Simulation summary

crystal; symmetry; functional; result
TaFr2Po3O12; R-3m, no. 166; r2SCAN meta-GGA; "field gradient Vzz (Fr) -0.88 ×10²¹ V/m²; field gradient's asymmetry (Fr) 0.00; field gradient Vzz (Ta) -5.43 ×10²¹ V/m²; field gradient's asymmetry (Ta) 0.00; quadrupole coupling size (Ta) 416 MHz; highest NQR line (Ta) 89.2 MHz"
TlI2Br6; C2/c, no. 15; r²SCAN+rVV10; "field gradient Vzz (Tl) -19.5 ×10²¹ V/m²; field gradient's asymmetry (Tl) 0.22; field gradient Vzz (I) 134 ×10²¹ V/m²; field gradient's asymmetry (I) 0.59; quadrupole coupling size (I) 2224 MHz; highest NQR line (I) 630 MHz"
BaNiRuO6; C2; r²SCAN+U; "field gradient Vzz (Ba) -3.14 ×10²¹ V/m²; field gradient's asymmetry (Ba) 0.09; quadrupole coupling size (Ba) 17.9 MHz; highest NQR line (Ba) 8.97 MHz; field gradient Vzz (Ni) 4.65 ×10²¹ V/m²; field gradient's asymmetry (Ni) 0.65"
Nb2Ta4Si3C3; C2/c, no. 15; r2SCAN meta-GGA; "field gradient Vzz (Nb) -0.61 ×10²¹ V/m²; field gradient's asymmetry (Nb) 0.12; quadrupole coupling size (Nb) 4.75 MHz; highest NQR line (Nb) 0.791 MHz"